First-principles data

Q: What does r2SCAN+rVV10 give for vanadium monoarsenide (I4₁md)?
A: The unit cell volume (Z = 4) is 119.1 Å³ and the volume per atom is 14.89 Å³.

Task: estimate the PBEsol result for La₄ZnAg₂Ga (R3̄m).
Answer: unit cell volume (hexagonal axes) 624.6 Å³ and number of atoms in the cell 24

Q: What does PET-OMAD-S (machine-learned potential) give for Sr₆GaN₅ (P6₃/mcm)?
A: The unit cell volume (24 atoms) is 488.7 Å³.

Task: estimate the PBEsol result for Ta₂VSi₂Ge (Cmmm).
Answer: unit cell volume 178.7 Å³ and number of atoms in the cell 12

Task: estimate the PET-OMat-S (machine-learned potential) result for PtNiAl₂ (Pmn2₁).
Answer: unit cell volume (8 atoms) 112.0 Å³

Q: What does r2SCAN give for NaBeAlN2 (P2/m)?
A: The unit cell volume (Z = 2) is 101.5 Å³ and the volume per atom is 10.15 Å³.

Task: estimate the PBE result for CaRhP (Pnma).
Answer: unit cell volume (12 atoms) 211.9 Å³

Q: What does r2SCAN give for Li₄Pb₂Si₃O₁₂ (R3̄c)?
A: The unit cell volume (hexagonal axes, Z = 6) is 1525 Å³.